DFT results

r²SCAN run on CaPdPt3B in P6/mmm finished: principal EFG component Vzz at the Pd site = -5.47 ×10²¹ V/m², asymmetry parameter of the electric field gradient at Pd = 0.00, unsigned quadrupole coupling constant (QCC) of Pd = 87.3 MHz, highest NQR transition frequency for Pd = 26.2 MHz, asymmetry parameter of the electric field gradient at B = 0.00
r²SCAN+rVV10 run on luzonite-type In0.25Ga0.75As finished: G-modulus = 41 GPa, Young's modulus of elasticity = 103 GPa
HSE06 + spin-orbit coupling run on orthorhombic AgAlSnS4 (silver aluminum tin sulfide) in Imma, #74, holes finished: thermoelectric power (TEP) at 600 K with doping of 1e+18 per cubic centimetre = 752 μV/K, thermoelectric power (TEP) at 600 K with doping of 1e+19 per cubic centimetre = 554 μV/K, thermoelectric power (TEP) at 600 K with doping of 1e+20 per cubic centimetre = 356 μV/K, thermoelectric power (TEP) at 600 K with doping of 1e+21 per cubic centimetre = 164 μV/K
r²SCAN+rVV10 run on monoclinic CsI4 (cesium iodide) in P2_1/c, #14 finished: G-modulus = 5.4 GPa, Young's modulus of elasticity = 14.0 GPa, Poisson's ratio σ = 0.30, theoretical density = 4.66 g cm⁻³, incompressibility K = 11.3 GPa, AU = 2.8
r²SCAN run on hexagonal intermetallic Ba2Mg6Au3 in P-62m, #189 finished: computed bandgap = 0.00 eV
r²SCAN run on ScPtAl4 in Cmcm finished: computed bandgap = 0.00 eV
r²SCAN+rVV10 run on triclinic C11H11N3S2 in P-1, #2 finished: electron effective mass for density of states calculations = 3.3 m_e, conduction-band effective DOS at 300 K = 1.5e+20 cm⁻³, energy separation to the next conduction band = 0.07 eV, effective mass of a hole (m*h) = 13 m_e, valence-band density-of-states effective mass = 10 m_e, hole effective density of states (Nv) at 300 K = 8.4e+20 cm⁻³
r²SCAN run on La2MgSnN in P4/mmm finished: L* (CIELAB colour) = 71, a* coordinate in CIELAB color space = 4, b* = -2, chroma (C*ab) = 4
r²SCAN+rVV10 run on monoclinic Gd(C2O4)Cl·3H2O in P2_1/c, #14 finished: dNN(H–O) = 0.97 Å, dNN(C–O) = 1.24 Å, dNN(H–Cl) = 2.15 Å, dNN(Gd–O) = 2.37 Å
r²SCAN run on cubic Co2TiGe (cobalt titanium germanide) in Fm-3m, #225 finished: mean Bader basin volume V_Bader of Co = 12.5 Å3, mean Bader basin volume V_Bader of Ti = 9.1 Å3, mean Bader basin volume V_Bader of Ge = 14.7 Å3
GGA-PBEsol run on cubic intermetallic HfMnCoRh in F-43m, #216, ε_[001] = +0.5%, uniaxial finished: mean density of states in a window of roughly ±0.2 eV centred on EF = 0.531 states/eV per atom, Fermi velocity averaged over the Fermi surface = 3.116 10⁵ m/s, DOS spin polarization near EF = 8.52 %, largest on-site spin moment = 3.428 μB, strain energy per atom = 0.061 meV/atom, stress along the uniaxial loading direction (positive for tension) = 0.312 GPa
r²SCAN run on NaBa2ReO6 in Fm-3m, (110) surface, ending in 2 O over NaBa2ReO2 finished: surface energy per unit area = 0.75 J/m2